- ordered Sn0.5Ge0.5Se2 (C2), -1% uniaxial strain along [100]: r2SCANh calculated E_g (direct) 2.448 eV, total energy per atom referenced to zero strain 0.124 meV atom⁻¹, longitudinal stress in uniaxial tension (+) or compression (−) -0.138 GPa
- ordered Cs0.5K0.5CuC2 (P4/mmm), +1% biaxial strain in the (001) plane: HSE06 hybrid DFT calculated E_g (direct) 3.135 eV
- potassium niobate (R-3): DD-r2SCANH calculated E_g (direct) 6.926 eV
- Ca4Sc6O13 (I-43m): HSE12s calculated E_g (direct) 5.383 eV, VRH shear modulus G 23.17 GPa, Young's modulus (Voigt–Reuss–Hill average) 63.33 GPa, single-crystal elastic constant C11 105.4 GPa, single-crystal elastic constant C12 66.18 GPa, single-crystal elastic constant C44 25.90 GPa
- Hg3MgS4 (Amm2), +1.2% shear strain between [001] and [010]: HSE06 hybrid DFT calculated E_g (direct) 1.121 eV, total energy per atom referenced to zero strain 0.312 meV atom⁻¹, τ_shear 0.325 GPa
- Al6As2P3Sb (Pmm2): HSE06 hybrid DFT calculated E_g (direct) 1.633 eV
- ordered GaP0.6Sb0.4 (R3m): HISS calculated E_g (direct) 0.590 eV, hole conductivity effective mass (directional harmonic mean) 0.201 m_e
- AsFI2 (Cm): mTASK calculated E_g (direct) 2.966 eV
- BrF4NO (I4cm), at 1 GPa: HSE06+D3 calculated E_g (direct) 3.100 eV
- C29H23OP (Cc), at 0.5 GPa: DFT-LDA calculated E_g (direct) 3.374 eV
- ordered Mg0.4Cd0.6Se (R-3m), +5.4% shear strain between [1-100] and [11-20]: DD-r2SCANH calculated E_g (direct) 1.734 eV
- hydrogen bromide (I4mm): MS2 calculated E_g (direct) 4.928 eV